Calculated properties

## TiP [P63/mmc], P and Ti on each other's sites, charge: 0
r²SCAN results
energy to exchange two nearby atoms: 6.60 eV

## Ti8ON7 [#225], N_O + O_N antisite pair, charge: 0
r²SCAN results
energy to exchange two nearby atoms: 0.07 eV

## MAX-phase Mo2GaC, Ga_Mo + Mo_Ga antisite pair, charge: 0
r²SCAN results
remark: ends as another defect, in which an exchanged atom lies far from the site that it was given
energy to exchange two nearby atoms: 2.83 eV

## orthorhombic tin tungstate, Sn_W + W_Sn antisite pair, charge: 0
r²SCAN results
energy to exchange two nearby atoms: 3.25 eV

## Ir2Al9 [#14], Al_Ir + Ir_Al antisite pair, charge: 0
r²SCAN results
energy to exchange two nearby atoms: 2.47 eV

## Zr6FeSb2 [#189], Fe_Sb + Sb_Fe antisite pair, charge: 0
r²SCAN results
energy to exchange two nearby atoms: 1.26 eV

## SrAl2O4 [P21], Al and Sr on each other's sites, charge: 0
r²SCAN results
remark: ends as another defect, in which an exchanged atom lies far from the site that it was given
energy to exchange two nearby atoms: 4.39 eV

## Pb2ZrTiO6 [I4mm], Ti and Zr on each other's sites, charge: 0
r²SCAN results
energy to exchange two nearby atoms: -0.06 eV

## Hf6Pd7Ga16 [#225], Ga_Hf + Hf_Ga antisite pair, charge: 0
r²SCAN results
remark: ends as another defect, in which an exchanged atom lies far from the site that it was given
energy to exchange two nearby atoms: -0.37 eV

## chalcopyrite magnesium germanium arsenide, Ge_Mg + Mg_Ge antisite pair, charge: 0
r²SCAN results
energy to exchange two nearby atoms: 1.23 eV

## ErCo2Si2 [#139], Co_Si + Si_Co antisite pair, charge: 0
r²SCAN results
energy to exchange two nearby atoms: 2.82 eV

## 1T-chromium diselenide, Cr_Se + Se_Cr antisite pair, charge: 0
r2SCAN+rVV10 results
energy to exchange two nearby atoms: 2.87 eV

## Zr6CoIn2 [#189], In_Zr + Zr_In antisite pair, charge: 0
r²SCAN results
energy to exchange two nearby atoms: 0.83 eV